First-principles data

- tetragonal Cu2MgSbS4 [I-42m], Sb-121 Mossbauer data: r²SCAN Sb isomer shift δ (vs. InSb) -5.63 mm/s, quadrupole coupling eQV_zz at the Sb site -1.26 mm/s, electric field gradient V_zz at Sb 2.88 ×10²¹ V/m², antimony electric field gradient (EFG) asymmetry parameter 0.00
- monoclinic PtAu2Sn2Sb2 [C2/m], Sb-121 Mossbauer data: r²SCAN Sb isomer shift δ (vs. InSb) -1.17 mm/s, quadrupole coupling eQV_zz at the Sb site -3.46 mm/s, electric field gradient V_zz at Sb 7.90 ×10²¹ V/m², antimony electric field gradient (EFG) asymmetry parameter 0.20
- orthorhombic Ca4BiSbS [Cmcm], Sb-121 Mossbauer data: r2SCAN+rVV10 Sb isomer shift δ (vs. InSb) 1.37 mm/s, quadrupole coupling eQV_zz at the Sb site 4.87 mm/s, electric field gradient V_zz at Sb -11.1 ×10²¹ V/m², antimony electric field gradient (EFG) asymmetry parameter 0.04
- rhombohedral Ti2SbS [R3m], Sb-121 Mossbauer data: r²SCAN Sb isomer shift δ (vs. InSb) 0.77 mm/s, quadrupole coupling eQV_zz at the Sb site 4.19 mm/s, electric field gradient V_zz at Sb -9.57 ×10²¹ V/m², antimony electric field gradient (EFG) asymmetry parameter 0.00